| crystal | space group | functional | remark | undoped conductivity σ divided by scattering time τ at room temperature [×10¹⁸ per Ω m s] | undoped conductivity σ divided by scattering time τ at 600 K [×10¹⁸ per Ω m s] | undoped conductivity σ divided by scattering time τ at 900 K [×10¹⁸ per Ω m s] |
|---|---|---|---|---|---|---|
| BiTe₂ | C2/m | r²SCAN + spin-orbit coupling | The undoped crystal's own electrons and holes change the coefficient by 10 μV/K or more up to 10¹⁹ per cm³ at 300 K, up to 10¹⁹ at 600 K and up to 10²⁰ at 900 K, and the second set's often at heavier doping and lower temperature too. Those values hang on the gap, and on giving electrons and holes the same relaxation time. r2SCAN usually makes a gap too narrow. HSE06 gives these bands a gap of 0.15 eV | 0.46 | 2.0 | 4.8 |